Task: estimate the r2SCAN+rVV10 result for AgMn(IO3)3 [P-1].
Answer: hole DOS effective mass 13 m₀, effective density of states in the valence band at 300 K 1.2e+21 per cm³ and splitting between the top valence band and the next same-spin band 0.00 eV